First-principles data

According to HSE06, electrons in HoAs in Fm-3m has a Seebeck coefficient at 900 K (doping 1e+18 per cm³) of -14 μV/K, a Seebeck coefficient at 900 K (doping 1e+19 per cm³) of -14 μV/K, a Seebeck coefficient at 900 K (doping 1e+20 per cm³) of -18 μV/K and a Seebeck coefficient at 900 K (doping 1e+21 per cm³) of -36 μV/K.